Compound; Symmetry; Case; Theory; Result
In₂GaAlSiTe₄; P1, No. 1; -; r2SCAN+rVV10; κL along the highest-κ direction at 300 K (r2SCAN, BTE) 4.32 W/(m·K)
orthorhombic CaSnO₃; -; -; r2SCAN; κL along the highest-κ direction at 300 K (r2SCAN, BTE) 7.02 W/(m·K)
RuTeSe; P2₁3, No. 198; -; r2SCAN+rVV10; κL along the highest-κ direction at 300 K (r2SCAN, BTE) 16.89 W/(m·K)
KYMg2Se4; P-3m1; temperature: 300; r2SCAN; "κL along the highest-κ direction at 300 K (r2SCAN, BTE) 8.50 W/(m·K); mean κ_lat at 300 K with no phonon–isotope scattering (r2SCAN phonon BTE) 6.82 W/(m·K); fractional four-phonon contribution to the inverse lifetime of heat-carrying phonons at 300 K from Boltzmann transport theory at the r2SCAN level 13.0 %; phonon MFP at 50% of cumulative κL at 300 K from the Boltzmann transport equation with r2SCAN 35.3 nm; aa component of the lattice thermal conductivity tensor at 300 K (BTE with r2SCAN force constants) 8.50 W/(m·K); lattice contribution to the thermal conductivity along b at 300 K (Boltzmann transport, r2SCAN meta-GGA) 8.50 W/(m·K)"